DFT results

BiB3S6 (P1) by r2SCAN → bulk over shear modulus 1.37, longitudinal sound speed 4.68 km/s, transverse sound speed 2.85 km/s, mean sound speed 3.15 km/s, Debye temperature 361 K, minimum lattice thermal conductivity 0.86 W/(m K)
Ba2SrIn2O6 (I4/mmm) by r2SCAN → bulk over shear modulus 2.23, longitudinal sound speed 5.16 km/s, transverse sound speed 2.74 km/s, mean sound speed 3.06 km/s, Debye temperature 357 K, minimum lattice thermal conductivity 0.91 W/(m K)
Ca(O2)2 (P2/m) by r2SCAN+rVV10 → bulk over shear modulus 2.03, longitudinal sound speed 5.06 km/s, transverse sound speed 2.76 km/s, mean sound speed 3.08 km/s, Debye temperature 387 K, minimum lattice thermal conductivity 1.0 W/(m K)
LaZnBiO (P4/nmm) by r2SCAN → bulk over shear modulus 3.54, longitudinal sound speed 3.25 km/s, transverse sound speed 1.47 km/s, mean sound speed 1.66 km/s, Debye temperature 175 K, minimum lattice thermal conductivity 0.43 W/(m K)